Simulation summary

DFT (r2SCAN) run on La2Ir7Al12 [P-6] finished: La 5d projected DOS at the Fermi level (states/eV per La atom) = 0.23, La 4f projected DOS at the Fermi level (states/eV per La atom) = 0.045, Ir 5d projected DOS at the Fermi level (states/eV per Ir atom) = 0.15, Al 3p projected DOS at the Fermi level (states/eV per Al atom) = 0.16
r²SCAN+rVV10 run on KLaFe2O6 [P4/mmm], neutral O vacancy (site 2 of 3), 40-atom cell, from the pure elements finished: formation enthalpy = 1.80 eV
DFT (r2SCAN) run on delta-Er₂S₃ finished: shortest Er–S bond length = 2.60 angstrom
DFT (r2SCAN) run on CaY5Ag4 [P4/mmm] finished: elastic modulus c11 = 85.9 GPa, elastic modulus c12 = 39.4 GPa, elastic modulus c13 = 37.9 GPa, elastic modulus c33 = 80.8 GPa, elastic modulus c44 = 28.7 GPa, elastic modulus c66 = 25.6 GPa